DFT results

Within G₀W₀@r2SCAN, Ag2Ga2SeS3 (C2) is found to have a complexity factor of the holes by G0W0 of 1.3, a hole mass by G0W0, in the lightest direction of 0.45 mₑ, a hole mass by G0W0, in the heaviest direction of 1.55 mₑ, an assured complexity factor of the holes by G0W0 of 1.3 and an assured density-of-states mass of the holes by G0W0 of 0.95 mₑ.